Calculated properties

Cr₃Al₂B₂ (space group Cmmm) / DFT-PBEsol (remark: not the ground state) / unit cell volume 145.7 Å³ / number of formula units Z 2 / volume per atom 10.41 Å³
rock-salt HgS (space group Fm-3m) / DFT (LDA) / unit cell volume (8 atoms) 159.2 Å³
ZrTaC₂ (space group R-3m) / DFT-PBEsol / unit cell volume (hexagonal axes, 12 atoms) 140.9 Å³
TaV₂Rh₃Ni₆ (space group C2/m) / DFT (r2SCAN) / unit cell volume (Z = 2) 292.0 Å³ / volume per atom 12.17 Å³